First-principles data

tetragonal Li2PdY3 (space group P4/mmm)
functional: PBEsol
cell volume V: 140.1 Å³
number of formula units Z: 1

L21 GaCo2Mn
functional: PBEsol
cell volume: 180.9 Å³
number of atoms in the cell: 16

orthorhombic CuLuBaSe3 (space group Cmcm)
functional: WC
unit-cell volume: 588.4 Å³
number of formula units Z: 4

trigonal HgCsSbCl6 (space group P312)
functional: SCAN
unit-cell volume: 321.1 Å³
number of formula units Z: 1
volume per atom: 35.68 Å³

orthorhombic ThSe2 (space group Pnma)
functional: HSEsol
unit cell volume: 297.4 Å³
number of formula units Z: 4

tetragonal ordered CdSe0.5Te0.5 (space group P-4m2)
functional: Stillinger-Weber (force field)
unit cell volume: 122.9 Å³
number of atoms in the cell: 4
volume per atom: 30.73 Å³

orthorhombic Al11Hf4Si (space group Pmmm)
functional: r2SCAN
cell volume (Z = 1): 266.4 Å³

rhombohedral PbIn2I6 (space group R3)
functional: vdW-DF-C09
unit-cell volume (hexagonal axes): 1026 Å³
number of atoms in the cell: 27